DFT results

* BaSnGeF (P4/nmm, no. 129): r2SCAN+rVV10 ρ 5.93 g/cm^3, cohesive energy Ec 4.44 eV atom⁻¹, D(EF) 0.148 per eV per atom
* ScRhH3 (Cmcm, no. 63): r²SCAN ρ 5.77 g/cm^3, signed distance to the hull of all other phases (positive above) -98 meV atom⁻¹, cohesive energy Ec 3.93 eV atom⁻¹, D(EF) 0.12 per eV per atom